Calculated properties

Calculations on Tl2Cu3CrF12 (C2/m) with r²SCAN+U yield a unit cell volume (36 atoms) of 526.3 Å³.
With r2SCAN meta-GGA, we obtain for Pb2Si3Ge5 (C2) a unit cell volume of 495.1 Å³ and a number of formula units Z of 2.
Calculations on CdXe2Br2 (P-3m1) with r²SCAN+D4 yield a unit-cell volume (5 atoms) of 198.7 Å³ and a volume per atom of 39.74 Å³.
Calculations on molybdenum(IV) telluride (P-6m2) with DFT-LDA yield a unit cell volume (Z = 1) of 81.62 Å³ and a volume per atom of 27.21 Å³.
Calculations on V2MoO7 (P213) with r²SCAN+U yield a conventional cell volume (40 atoms) of 664.4 Å³.
Calculations on ZrRu3B (Pm-3m) with r2SCAN meta-GGA yield a cell volume V (Z = 1) of 69.10 Å³.
Calculations on UMoB4 (Cmmm) with r2SCAN meta-GGA yield a unit cell volume of 253.4 Å³ and a number of formula units Z of 4.
Calculations on LiHgBiF6 (P3) with SevenNet-0 (machine-learned potential) yield a unit-cell volume (Z = 1) of 116.1 Å³.
Calculations on Sr2(VO)3(SeO3)5 (Pnma) with RPBE (remark: it relaxed far from the starting structure) yield a unit cell volume (Z = 4) of 1859 Å³.
With rigid-ion Morse (force field), we obtain for Ruddlesden-Popper Sr3Fe2O6 (I4/mmm) (remark: not the ground state) a unit cell volume (Z = 2) of 306.8 Å³.
Calculations on Bi3Ni3O11 (Pn-3) with r2SCAN meta-GGA yield a volume of the unit cell (68 atoms) of 726.9 Å³.
Calculations on ZrIn2Ga (I4/mmm) with DFT (PBEsol) yield a volume of the conventional unit cell of 160.8 Å³ and a number of formula units Z of 2.